{"compound": "Ir5Al4Ge", "space_group": "P4/mmm, no. 123", "method": "MACE-MPA-0 (machine-learned potential)", "remark": "without LO-TO splitting", "maximum zone-center phonon frequency (no LO-TO splitting) [cm^-1]": 394}
{"compound": "LiGaVO4", "space_group": "C2/m, no. 12", "method": "r2SCAN+U", "density-of-states mass of conduction electrons [m₀]": 1.9, "electron effective density of states (Nc) at 300 K [per cm³]": 6.8e+19, "gap to the next-higher conduction band in the same spin channel [eV]": 0.19, "energy separation to the opposite-spin conduction band minimum [eV]": 0.63, "hole mass [m₀]": 3.3, "m*_DOS,h [m₀]": 3.9}
{"compound": "Ga2SnO4", "space_group": "Ama2, no. 40", "system": "Cl_i", "method": "r2SCAN, against HSE06's band edges", "donor transition level below the conduction band minimum [eV]": 2.36, "EA − EV [eV]": 1.81, "ionization energy of the deepest defect level, measured from the nearer band edge [eV]": 1.81}
{"compound": "tetragonal AlInP2(100) [zincblende (110)]/cubic MgO(100) interface, fit 2", "method": "r2SCAN+rVV10", "work of separation (WoS) [J/m²]": 0.459, "minimum interfacial distance [Å]": 1.87, "potential step due to the interface dipole [eV]": 1.41}
{"compound": "Sr2NiZnN", "space_group": "P4/mmm, no. 123", "method": "MACE-MPA-0 (machine-learned potential)", "lowest optical-branch frequency at the BZ center (negative for an imaginary mode) [cm^-1]": 43.38}
{"compound": "BiFeWO6", "space_group": "Pna21, no. 33", "method": "r2SCAN+U", "crystal density [g/cm3]": 8.19}
{"compound": "Cs2AmF8", "space_group": "I4/mmm, no. 139", "method": "DFT (r2SCAN)", "magnetic moment on the americium atom [μ_B]": 3.20, "magnetic moment on the fluorine atom [μ_B]": -0.07}
{"compound": "TiNiPb", "space_group": "F-43m", "system": "on the lattice of TiPtPb", "method": "SCAN+rVV10", "net spin moment [μB/atom]": 0.00}
{"compound": "Ba2SiSe3S", "space_group": "P21, no. 4", "method": "derived from diffusion Monte Carlo on cohesion (with LDA's fixed nodes) and from the RPA on formation and cohesion (on r2SCAN's orbitals)", "amount by which the random phase approximation underestimates the cohesive energy [eV atom⁻¹]": 0.25}
{"compound": "CsSnGaF6", "space_group": "P1, no. 1", "system": "uniaxially strained by -2.4% along [001]", "method": "SG4", "energy difference ΔE with respect to the unstrained lattice [meV per atom]": 0.962, "stress along the uniaxial loading direction (positive for tension) [GPa]": -0.324}
{"compound": "TiMnGaC", "space_group": "P63mc", "method": "MACE-MPA-0 (machine-learned potential)", "remark": "without LO-TO splitting", "maximum zone-center phonon frequency (no LO-TO splitting) [cm^-1]": 543}
{"compound": "ZrPtCu", "space_group": "I4mm, no. 107", "method": "DFT (r2SCAN)", "ηQ(Zr)": 0.00, "electric field gradient Vzz at Cu [×10²¹ V/m²]": -1.42, "ηQ(Cu)": 0.00}
{"compound": "AsPSe3", "space_group": "P21/c, no. 14", "method": "an optimally tuned hybrid (PBE-based)", "optimally tuned αSR [%]": 27.5, "second central moment of the Wannier function used in the tuning procedure [Å²]": 2.64}
{"compound": "Cu3Sn", "space_group": "P63/mmc, no. 194", "system": "Nb_Sn, substituted fraction x = 1/6", "method": "DFT (PBEsol)", "remark": "doubtful", "substitution energy E_sub [eV]": 1.41}
{"compound": "KLiPb2S3", "space_group": "Cm, no. 8", "method": "DFT (PBEsol)", "remark": "without LO-TO splitting", "maximum zone-center phonon frequency (no LO-TO splitting) [cm^-1]": 391}
{"compound": "ScFe", "space_group": "Pm-3m, no. 221", "method": "HISS", "net spin moment [μB/atom]": 0.78}